Computed values

ZrTiNSe (R3m) by PET-OMat-S (machine-learned potential) => unit cell volume (hexagonal axes, 12 atoms) 176.2 Å³
Ba3Ta6Si4O26 (P-62m) by r2SCAN => unit cell volume (Z = 1) 546.8 Å³
Sc3InN2 (P63/mmc) by r2SCAN+rVV10 => unit cell volume 180.2 Å³, number of formula units Z 2
HfCuSn (P-62m) by PBEsol => unit cell volume (Z = 3) 162.5 Å³
RbAlI4O12 (C2) by r2SCAN => unit cell volume (36 atoms) 580.3 Å³
Mg2NiPdO6 (R3) by LDA+U => unit cell volume (hexagonal axes, Z = 3) 289.9 Å³, volume per atom 9.662 Å³
SrBiO2Cl (Cmcm) by MACE-MPA-0 (machine-learned potential) => unit cell volume 423.6 Å³, number of formula units Z 4
Sn3GeTe4 (P4/mmm) by r2SCAN => unit cell volume 247.0 Å³, number of formula units Z 1, volume per atom 30.88 Å³
CdZnS2 (P3m1) by r2SCAN => unit cell volume 268.8 Å³, number of formula units Z 3
Na2BaSiS4 (I-42m) by mBEEF => unit cell volume 398.6 Å³, number of atoms in the cell 16, volume per atom 24.91 Å³
InNbO4 (I-4m2) by MACE-MPA-0 (machine-learned potential) => unit cell volume 175.0 Å³, number of atoms in the cell 12, volume per atom 14.58 Å³
MnAg3 (I4/mmm) by MACE-MPA-0 (machine-learned potential) (remark: not the ground state) => unit cell volume 278.0 Å³, number of atoms in the cell 16
Ga2AlN2Sb (Imm2) by PET-MAD-S 1.6 (machine-learned potential) (remark: doubtful: it relaxed to a cell whose proportions differ from the given one's by over 8%) => unit cell volume (Z = 2) 225.1 Å³
LiMg2 (P63/mmc) by MEAM (force field) => unit cell volume 130.0 Å³, number of formula units Z 2
Mg2SiGeO6 (C2/m) by rigid-ion Morse (force field) => unit cell volume 181.0 Å³, number of formula units Z 2
Ni2Sn3 (R-3c) by r2SCAN => unit cell volume (hexagonal axes, 30 atoms) 585.6 Å³